hexagonal MgSe (magnesium selenide) [No. 176] | HSE06 | computed least direct gap 3.89 eV | computed band gap with spin-orbit coupling 3.82 eV [experiment: MgSe (zincblende, F-43m): band gap 4.0 eV]
SrMnTeO6 [P312] | r2SCAN+U | net moment 0.00 μB per atom